| Crystal | Symmetry | Functional | N(E) within ~0.2 eV of EF [states/eV per atom] | G_Hill [GPa] | Modulus of elasticity (Hill average) [GPa] | Second-order elastic constant C11 [GPa] | Second-order elastic constant C12 [GPa] | Second-order elastic constant C13 [GPa] |
|---|---|---|---|---|---|---|---|---|
| Hf₂V₂C₃N | No. 166 | r²SCAN | 0.310 | 188.4 | 459.2 | 508.7 | 137.3 | 164.8 |